First-principles data

cubic VMnCo2 (Fm-3m, No. 225); r²SCAN; nearest neighbours (Mn–Co) 2.49 Å; nearest neighbours (V–Co) 2.49 Å
spinel Lu2MnS4; r²SCAN; nearest neighbours (Mn–S) 2.45 Å; nearest neighbours (Lu–S) 2.67 Å
monoclinic C9H18O5 (P21, No. 4); r2SCAN+rVV10; nearest neighbours (H–O) 0.98 Å; nearest neighbours (C–H) 1.09 Å
rhombohedral Zr2MnAl3 (R-3m, No. 166); r²SCAN; nearest neighbours (Mn–Al) 2.64 Å; nearest neighbours (Zr–Al) 3.07 Å
orthorhombic Na3Cu4S4 (Pbam, No. 55); r²SCAN; nearest neighbours (Cu–S) 2.25 Å; nearest neighbours (Na–S) 2.85 Å
cubic Au4Sn3 (I-43d, No. 220); r²SCAN; nearest neighbours (Au–Sn) 2.90 Å
Ni6Zn5In (Immm); r²SCAN; nearest neighbours (Ni–Zn) 2.45 Å; nearest neighbours (Ni–In) 2.59 Å
C7H19IN2 (P21); r2SCAN+rVV10; nearest neighbours (H–N) 1.02 Å; nearest neighbours (C–H) 1.09 Å; nearest neighbours (H–I) 2.53 Å
C7H5N5O3 (Pnma); r2SCAN+rVV10; nearest neighbours (C–H) 1.08 Å; nearest neighbours (O–N) 1.23 Å; nearest neighbours (C–N) 1.29 Å; nearest neighbours (C–O) 1.35 Å
orthorhombic La2YPd2AgIn3 (Amm2, No. 38); r²SCAN; nearest neighbours (Ag–In) 2.84 Å; nearest neighbours (Pd–In) 2.90 Å; nearest neighbours (Y–Pd) 3.08 Å; nearest neighbours (La–Pd) 3.11 Å
Fe2Pd5Pt2 (C2/m); r²SCAN; nearest neighbours (Fe–Pt) 2.66 Å; nearest neighbours (Fe–Pd) 2.68 Å; nearest neighbours (Pd–Pd) 2.68 Å
TiCr2Mn (F-43m); r²SCAN; nearest neighbours (Cr–Cr) 2.58 Å; nearest neighbours (Ti–Cr) 2.58 Å; nearest neighbours (Ti–Mn) 2.58 Å
cubic CsNpSe3 (Pm-3m, No. 221); r2SCAN+rVV10; nearest neighbours (Np–Se) 2.74 Å; nearest neighbours (Cs–Se) 3.87 Å
Bi5S7 (C2/m); r2SCAN+rVV10; nearest neighbours (Bi–S) 2.72 Å
CuPdTe2 (C2/m); r²SCAN; nearest neighbours (Cu–Te) 2.60 Å; nearest neighbours (Pd–Te) 2.69 Å
triclinic Mn3O2F4 (P-1, No. 2); r2SCAN+U; nearest neighbours (Mn–O) 1.88 Å; nearest neighbours (Mn–F) 1.93 Å
rhombohedral CoIrF6 (R-3, No. 148); r2SCAN+U; nearest neighbours (Ir–F) 1.95 Å; nearest neighbours (Co–F) 2.03 Å
monoclinic CuGa2Se3I (Cm, No. 8); r2SCAN+rVV10; nearest neighbours (Cu–Se) 2.38 Å; nearest neighbours (Ga–Se) 2.40 Å; nearest neighbours (Ga–I) 2.55 Å
rhombohedral Mg4Ag2Ga (R-3m, No. 166); r²SCAN; nearest neighbours (Mg–Ag) 2.78 Å; nearest neighbours (Mg–Ga) 2.87 Å
monoclinic Mn3Sn5Br16 (Cm, No. 8); r2SCAN+U+rVV10; nearest neighbours (Mn–Br) 2.69 Å; nearest neighbours (Sn–Br) 2.87 Å
tetragonal Ba4In2F (I4/mmm, No. 139); r²SCAN; nearest neighbours (Ba–F) 2.74 Å; nearest neighbours (Ba–In) 3.49 Å
La2Si (Pnma); r²SCAN; nearest neighbours (La–Si) 3.08 Å
hexagonal Mg14SnSi (P-6m2, No. 187); r²SCAN; nearest neighbours (Mg–Si) 3.06 Å; nearest neighbours (Mg–Mg) 3.08 Å; nearest neighbours (Mg–Sn) 3.14 Å
monoclinic Ba6AgIn2N (P21/c, No. 14); r²SCAN; nearest neighbours (Ba–N) 2.74 Å; nearest neighbours (Ba–Ag) 3.30 Å; nearest neighbours (Ba–In) 3.57 Å